CaCo4Zn8 in I4/mmm by r²SCAN → density of states at the Fermi level 0.30 per eV per atom
SrZn2In2 in I4/mmm by r²SCAN → density of states at the Fermi level 0.34 per eV per atom
PdPtIn in P21/m by r²SCAN → density of states at the Fermi level 0.40 per eV per atom
La2GaSn in P21/m by r²SCAN → density of states at the Fermi level 0.44 per eV per atom
Y5InSn2 in I4/mcm by r²SCAN → density of states at the Fermi level 0.52 per eV per atom
Ca2Co2RhIr2B4 in Fmmm by r²SCAN → density of states at the Fermi level 0.41 per eV per atom
Ag7PbF12 in Cm by r²SCAN → density of states at the Fermi level 0.24 per eV per atom
Hf6Zn7 in R-3m by r²SCAN → density of states at the Fermi level 0.49 per eV per atom
Sr2LaCoMnO7 in Cm by r²SCAN+U → density of states at the Fermi level 0.11 per eV per atom
BaPdZn6 in P4/mmm by r²SCAN → density of states at the Fermi level 0.46 per eV per atom
Sr3Co2O7 in I4/mmm by r²SCAN+U → density of states at the Fermi level 0.077 per eV per atom
La2SnBi4 in I4/mmm by r²SCAN+rVV10 → density of states at the Fermi level 0.59 per eV per atom
Ag4In2Ga5 in Immm by r²SCAN → density of states at the Fermi level 0.30 per eV per atom
PdRh2Se4 in C2/m by r²SCAN → density of states at the Fermi level 0.52 per eV per atom
Mg2NbB6 in P6/mmm by r²SCAN → density of states at the Fermi level 0.16 per eV per atom
Y4CoGa12 in Im-3m by r²SCAN → density of states at the Fermi level 0.27 per eV per atom
MgPd3Zn2 in P4/mmm by r²SCAN → density of states at the Fermi level 0.22 per eV per atom
Rh2MnAl in P4/mmm by r²SCAN → density of states at the Fermi level 0.43 per eV per atom
CaHf4Pd5 in P4/mmm by r²SCAN → density of states at the Fermi level 0.78 per eV per atom
La3Rh2Al4 in C2/m by r²SCAN → density of states at the Fermi level 0.67 per eV per atom
Zr6CuAl2 in P-62m by r²SCAN → density of states at the Fermi level 1.01 per eV per atom
Gd2Ru3Ge5 in Ibam by r²SCAN → density of states at the Fermi level 0.14 per eV per atom
In3Ga4 in I4/mmm by r²SCAN → density of states at the Fermi level 0.40 per eV per atom
Pt8Ge2B in C2/m by r²SCAN → density of states at the Fermi level 0.35 per eV per atom
Y3Fe7Si2 in R-3m by r²SCAN → density of states at the Fermi level 0.45 per eV per atom
Ti2NbMn2 in Cmcm by r²SCAN → density of states at the Fermi level 0.56 per eV per atom
Ca2P in Fm-3m by r²SCAN+rVV10 → density of states at the Fermi level 0.37 per eV per atom
YAgSn in P63mc by r²SCAN → density of states at the Fermi level 0.13 per eV per atom
Y3Mg3Ir2Ga in P-62m by r²SCAN → density of states at the Fermi level 0.48 per eV per atom
TaZnAl4 in Pmmm by r²SCAN → density of states at the Fermi level 0.30 per eV per atom
HfTi5Zn6 in Immm by r²SCAN → density of states at the Fermi level 0.27 per eV per atom
In2Se3 in R-3c by r²SCAN+rVV10 → density of states at the Fermi level 0.006 per eV per atom